Calculated properties

HSE06 hybrid DFT run on hexagonal K5AuP2 in P6_3/mmc, native K interstitial (K_i) finished: charge-state transition level (0/1+) referenced to the VBM = 1.19 eV, charge-state transition level (0/1+) under the CBM = 0.04 eV
HSE06 hybrid DFT run on cubic Bi12SnO20 in I23, Mn on the Sn site (MnSn) finished: charge-state transition level (1+/2+) referenced to the VBM = 0.46 eV, charge-state transition level (1+/2+) under the CBM = 3.06 eV, charge-state transition level (2-/1+) referenced to the VBM = 2.02 eV, charge-state transition level (2-/1+) under the CBM = 1.50 eV
r2SCAN with HSE06 band edges run on cubic Mg3N2 in Ia-3, Cu on the Mg site (CuMg) (remark: further charges may be stable) finished: charge-state transition level (1-/0) referenced to the VBM = 1.63 eV, charge-state transition level (1-/0) under the CBM = 1.12 eV
HSE06 hybrid DFT run on AgCd2AlS4 in I-42m, Cd vacancy finished: charge-state transition level (2-/1-) referenced to the VBM = 0.95 eV, charge-state transition level (2-/1-) under the CBM = 1.52 eV
r2SCAN+rVV10 with HSE06 band edges run on monoclinic Cu2HgSiTe2Se2 in C2, Te vacancy (VTe) finished: charge-state transition level (1-/0) referenced to the VBM = 0.50 eV, charge-state transition level (1-/0) under the CBM = 0.34 eV
HSE06 hybrid DFT run on rhombohedral Li8PbO6 in R-3, H interstitial (H_i) (remark: further charges may be stable) finished: charge-state transition level (1-/1+) referenced to the VBM = 3.43 eV, charge-state transition level (1-/1+) under the CBM = 0.65 eV
HSE06 hybrid DFT run on 2H-GaP, native P interstitial (P_i) finished: charge-state transition level (0/1+) referenced to the VBM = 0.81 eV, charge-state transition level (0/1+) under the CBM = 1.36 eV, charge-state transition level (1-/0) referenced to the VBM = 1.20 eV, charge-state transition level (1-/0) under the CBM = 0.97 eV
HSE06 hybrid DFT run on cubic MgTe in F-43m, native Te interstitial (Te_i) finished: charge-state transition level (0/2+) referenced to the VBM = 0.63 eV, charge-state transition level (0/2+) under the CBM = 2.70 eV, charge-state transition level (2-/0) referenced to the VBM = 3.10 eV, charge-state transition level (2-/0) under the CBM = 0.23 eV
r2SCAN+rVV10 with HSE06 band edges run on CuMgInTe3 in Cm, Te vacancy, site 2a at 0.5 0 0.2 (remark: further charges may be stable) finished: charge-state transition level (0/2+) referenced to the VBM = 0.08 eV, charge-state transition level (0/2+) under the CBM = 1.34 eV
DD-RSH-CAM run on tetragonal BaAgTeF in P4/nmm, Te vacancy (VTe) finished: charge-state transition level (1+/2+) referenced to the VBM = 0.84 eV, charge-state transition level (1+/2+) under the CBM = 2.27 eV, charge-state transition level (0/1+) referenced to the VBM = 0.85 eV, charge-state transition level (0/1+) under the CBM = 2.26 eV, charge-state transition level (1-/0) referenced to the VBM = 2.60 eV, charge-state transition level (1-/0) under the CBM = 0.51 eV
r2SCAN meta-GGA run on β-Ga2O3 in C2/m, Al on Ga's site next to interstitial O (remark: the host may rearrange around Al_Ga–O_i(+2)) finished: charge-state transition level (1+/2+) referenced to the VBM = -0.46 eV
r2SCAN+rVV10 with HSE06 band edges run on WMoSe2S2 in P-6m2, Nb on Mo's site finished: charge-state transition level (1-/0) referenced to the VBM = 0.09 eV, charge-state transition level (1-/0) under the CBM = 1.17 eV